Computed values

formula	space group	case	functional	result
rock-salt CaS	Fm-3m	(210) surface, ending in half a plane of CaS over CaS	r²SCAN	displacement of surface calcium atoms away from the middle of the slab -0.12 Å; displacement of surface sulfur atoms away from the middle of the slab 0.04 Å
CaPtSi3	I4mm	(100) face, terminated by CaPtSi3 over CaPtSi3	r²SCAN	displacement of surface calcium atoms away from the middle of the slab -0.13 Å; displacement of surface platinum atoms away from the middle of the slab -0.17 Å
Pr2Tl	Pmmn	(010) face, terminated by Pr over Pr2Tl2	r²SCAN	displacement of surface praseodymium atoms away from the middle of the slab -0.09 Å
As2Cu4Sr	R-3m	(10-11) face, terminated by Cu over As	r²SCAN	displacement of surface copper atoms away from the middle of the slab -0.04 Å
Ca2O4Sn	Pbam	(110) face, terminated by Ca over O	r²SCAN	displacement of surface calcium atoms away from the middle of the slab -0.27 Å
GaAl3P4	P-43m	(210) surface, ending in half a plane of GaAl over 2 P	r²SCAN	displacement of surface gallium atoms away from the middle of the slab -0.69 Å; displacement of surface aluminum atoms away from the middle of the slab -0.77 Å
Tl2Zn(SO4)2·6H2O	P2_1/c	(010) face, terminated by O over H	r²SCAN	displacement of surface oxygen atoms away from the middle of the slab -0.07 Å
Cr3S4-type FeS4Ti2	-	(001) face, terminated by S over Ti	r²SCAN	displacement of surface sulfur atoms away from the middle of the slab 0.07 Å
Dy3GaS6	Cmc21	(110) surface, ending in S over Dy	r²SCAN	displacement of surface sulfur atoms away from the middle of the slab -0.05 Å
B2Ir3Sm	P6/mmm	(10-11) face, terminated by half a plane of Ir over B	r²SCAN	displacement of surface iridium atoms away from the middle of the slab -0.46 Å
CsOS2V2	P4/mmm	(101) face, terminated by half a plane of VO over S	r²SCAN	displacement of surface vanadium atoms away from the middle of the slab -0.20 Å; displacement of surface oxygen atoms away from the middle of the slab 0.02 Å